First-principles data

With HSE12s, we obtain for HfTe [P-6m2] a unit cell volume (2 atoms) of 46.43 Å³.

Calculations on Ag2V2O7 [C2/m, no. 12] with r²SCAN yield a cell volume V (Z = 2) of 323.2 Å³.

Calculations on germanium selenide [Pm-3m, no. 221] with WC yield a cell volume of 39.46 Å³ and a number of atoms in the cell of 2.

Calculations on Mg3CdSb8 [C222, no. 21] with r2SCAN+rVV10 yield a unit cell volume of 739.9 Å³ and a number of formula units Z of 2.

With r²SCAN, we obtain for Pd8SnAs2 [P-1, no. 2] a volume of the conventional unit cell of 174.3 Å³, a number of atoms in the cell of 11 and a volume per atom of 15.84 Å³.

With HISS, we obtain for ZrCo5 [F-43m, no. 216] a unit cell volume (24 atoms) of 335.7 Å³ and a volume per atom of 13.99 Å³.

Calculations on ThTc2Ru2B4 [P-4, no. 81] with r²SCAN yield a cell volume (18 atoms) of 229.5 Å³ and a volume per atom of 12.75 Å³.

Calculations on cubic rubidium cadmium chloride with PBEsol+D3 yield a unit-cell volume of 136.5 Å³ and a number of formula units Z of 1.